Simulation summary

With LDA, we obtain for hexagonal NiMoAs<sub>2</sub> (P6<sub>3</sub>/mmc, No. 194) a density of states within about 0.4 eV of the Fermi level of 0.441 states/eV per atom.